First-principles data

| Compound | Symmetry | Functional | Upper edge divided by lower edge of the lowest-frequency gap in the PBEsol phonon spectrum (1 if none) | E_ZPE from PBEsol phonons [meV per atom] | Vibrational contribution to the entropy at T = 298 K from DFT-PBEsol [J/(mol K)] | PBEsol harmonic phonon heat capacity C_V at 298 K [J/(mol K)] |
|---|---|---|---|---|---|---|
| TlBAs2 | #122 | PBEsol, harmonic | 2.08 | 44.7 | 125.6 | 86.0 |